Computed values

At the r2SCAN level, LaGaPBi (space group C2221) shows a volume of the unit cell of 413.3 Å³, a number of atoms in the cell of 16 and a volume per atom of 25.83 Å³. According to r2SCAN, MgHfZrAg (space group P4mm) has a volume of the conventional unit cell of 83.57 Å³ and a number of formula units Z of 1. According to PBEsol, Ta5CrC6 (space group C2/m) has a volume of the unit cell (Z = 2) of 255.7 Å³. At the PET-OMat-S (machine-learned potential) level, Zr3TiFe2Al6 (space group R3m) shows a conventional cell volume (hexagonal axes, 36 atoms) of 592.9 Å³. According to r2SCAN, Y4InSe2S (space group I4/mmm) has a volume of the conventional unit cell (Z = 2) of 397.4 Å³. According to r2SCAN, tetragonal Sr2NiWO6 has a volume of the conventional unit cell of 245.6 Å³ and a number of atoms in the cell of 20. According to r2SCAN+rVV10, K2CuNbSe4 (space group Fddd) has a unit cell volume of 1818 Å³ and a number of formula units Z of 8. According to r2SCAN, Sr2TaSbO6 (space group P21/c) has a unit cell volume of 286.0 Å³ and a number of formula units Z of 2. According to B1WC, Cs2LiBiCl6 (space group Fm-3m) has a unit-cell volume (40 atoms) of 1153 Å³. According to optPBE-vdW, LiThNTe (space group R-3m) has a unit cell volume (hexagonal axes, Z = 6) of 523.7 Å³. At the r2SCAN level, rock-salt CeN shows a conventional cell volume (8 atoms) of 131.1 Å³. At the r2SCAN level, InNb4O5F (space group P4/mmm) shows a conventional cell volume of 147.6 Å³ and a number of formula units Z of 1. At the r2SCAN level, LiAlSnSiN4 (space group I-4) shows a unit-cell volume (Z = 2) of 177.1 Å³ and a volume per atom of 11.07 Å³. According to r2SCAN, Ti12V2Mo2N15 (space group Immm) has a unit cell volume of 599.5 Å³ and a number of atoms in the cell of 62. According to optB88-vdW, Ag2CS3 (space group P21/m) has a cell volume (Z = 2) of 251.5 Å³. According to PBEsol, Ga8N2AsP3Sb2 (space group C2) has a unit-cell volume of 618.8 Å³ and a number of atoms in the cell of 32. At the r2SCAN+rVV10 level, KNa3Ga4Se6 (space group C2/m) shows a unit cell volume of 689.9 Å³, a number of formula units Z of 2 and a volume per atom of 24.64 Å³. According to LDA, Mg2HgI4 (space group R-3m) has a volume of the conventional unit cell (hexagonal axes) of 675.1 Å³ and a number of formula units Z of 3. At the LDA level, KCdBi (space group P4/nmm) shows a volume of the conventional unit cell (Z = 2) of 182.7 Å³. According to r2SCAN+rVV10, Cu2MnCl6 (space group Pnnm) has a cell volume (18 atoms) of 374.2 Å³ and a volume per atom of 20.79 Å³. According to MS2, YGa (space group Cmcm) has a unit cell volume (8 atoms) of 189.0 Å³ and a volume per atom of 23.63 Å³. According to PET-MAD-S 1.6 (machine-learned potential), In5AlSb4As2 (space group P3m1) has a volume of the unit cell (Z = 1) of 380.5 Å³. At the GFN1-xTB (tight binding) level, AlP (space group P-6m2) shows a unit cell volume of 36.44 Å³ and a number of atoms in the cell of 2. According to r2SCAN+rVV10, As4Se3 (space group Pnma) has a unit cell volume of 793.8 Å³ and a number of atoms in the cell of 28.